DFT results

formula & space group & method & lattice vibrational entropy (r2SCAN, T = 298 K) [J/(mol K)] & r2SCAN wavenumber of the highest optical mode at Γ excluding the non-analytical term [cm^-1] & largest imaginary phonon frequency (r2SCAN, given as negative, 0 if none) [cm^-1] & lowest zone-center optical phonon frequency from r2SCAN (imaginary modes shown as negative) [cm^-1] & average phonon frequency ⟨ω⟩ calculated with r2SCAN [cm^-1] & zero-point vibrational energy (ZPVE) from the r2SCAN meta-GGA [meV/atom] \\
\hline
Ti2Fe2Ir2ZnSi & P-4m2, no. 115 & r2SCAN, harmonic & 206.4 & 399 & 0 & 120 & 227 & 42.3 \\